DFT results

crystal & space group & system & theory & remark & result \\
\hline
RbAg3S2 & C2/m & electrons & r2SCAN+SOC & The undoped crystal's own electrons and holes change the coefficient by 10 μV/K or more up to 10¹⁸ per cm³ at 600 K and up to 10¹⁹ at 900 K, and the second set's often at heavier doping and lower temperature too. Those values hang on the gap, and on giving electrons and holes the same relaxation time. r2SCAN usually makes a gap too narrow. HSE06 gives these bands a gap of 1.15 eV & (PF/τ)_max (300 K) 1.9 ×10¹⁰ W/(m K² s); (PF/τ)_max (600 K) 5.2 ×10¹⁰ W/(m K² s); (PF/τ)_max (900 K) 9.4 ×10¹⁰ W/(m K² s) \\
WO2F2 (tungsten dioxydifluoride) & Cmcm & holes & HSE06+SOC & - & (PF/τ)_max (300 K) 14 ×10¹⁰ W/(m K² s); (PF/τ)_max (600 K) 28 ×10¹⁰ W/(m K² s); (PF/τ)_max (900 K) 42 ×10¹⁰ W/(m K² s) \\
SrBr2 (strontium dibromide) & Pnma & n-type conduction & r2SCAN+SOC & - & maximum power factor divided by relaxation time at 300 K with a Seebeck coefficient magnitude of at least 100 μV/K 2.4 ×10¹⁰ W/(m K² s) \\
PbZrO4 & I4_1md & holes & r2SCAN+SOC & - & (PF/τ)_max (300 K) 5.5 ×10¹⁰ W/(m K² s); (PF/τ)_max (600 K) 14 ×10¹⁰ W/(m K² s); (PF/τ)_max (900 K) 24 ×10¹⁰ W/(m K² s) \\
K2CuAs & Cmcm & holes & HSE06+SOC & - & (PF/τ)_max (300 K) 9.1 ×10¹⁰ W/(m K² s); (PF/τ)_max (600 K) 19 ×10¹⁰ W/(m K² s); (PF/τ)_max (900 K) 26 ×10¹⁰ W/(m K² s) \\
anorthite (CaAl2Si2O8) & P-1 & holes & HSE06+SOC & The holes are so heavy that they may hop rather than move in bands, which the calculation assumes & (PF/τ)_max (600 K) 6.2 ×10¹⁰ W/(m K² s); (PF/τ)_max (900 K) 6.3 ×10¹⁰ W/(m K² s) \\
RhAsTe & P213 & electrons & r2SCAN+SOC & The undoped crystal's own electrons and holes change the coefficient by 10 μV/K or more up to 10¹⁸ per cm³ at 600 K and up to 10²⁰ at 900 K, and the second set's often at heavier doping and lower temperature too. Those values, of which some even have their sign reversed, hang on the gap, and on giving electrons and holes the same relaxation time. r2SCAN usually makes a gap too narrow. HSE06 gives these bands a gap of 0.96 eV & (PF/τ)_max (300 K) 26 ×10¹⁰ W/(m K² s); (PF/τ)_max (600 K) 72 ×10¹⁰ W/(m K² s); (PF/τ)_max (900 K) 110 ×10¹⁰ W/(m K² s) \\
TbMoO4Cl & C2/m & holes & r2SCAN+SOC & - & (PF/τ)_max (300 K) 25 ×10¹⁰ W/(m K² s); (PF/τ)_max (600 K) 34 ×10¹⁰ W/(m K² s); (PF/τ)_max (900 K) 38 ×10¹⁰ W/(m K² s) \\
CaAl4O7 (monocalcium dialuminate) & C2/c & n-type conduction & r2SCAN+SOC & - & (PF/τ)_max (300 K) 2.8 ×10¹⁰ W/(m K² s); (PF/τ)_max (600 K) 7.6 ×10¹⁰ W/(m K² s); (PF/τ)_max (900 K) 14 ×10¹⁰ W/(m K² s) \\
LaRhC2 & P41 & holes & HSE06+SOC & - & (PF/τ)_max (300 K) 15 ×10¹⁰ W/(m K² s); (PF/τ)_max (600 K) 28 ×10¹⁰ W/(m K² s); (PF/τ)_max (900 K) 36 ×10¹⁰ W/(m K² s) \\
BaGaTaO5 & C2/c & electrons & HSE06+SOC & - & maximum power factor divided by relaxation time at 300 K with a Seebeck coefficient magnitude of at least 100 μV/K 3.7 ×10¹⁰ W/(m K² s) \\
LaY2In3Te6 & C2/m & electrons & HSE06+SOC & - & (PF/τ)_max (300 K) 18 ×10¹⁰ W/(m K² s); (PF/τ)_max (600 K) 38 ×10¹⁰ W/(m K² s); (PF/τ)_max (900 K) 56 ×10¹⁰ W/(m K² s) \\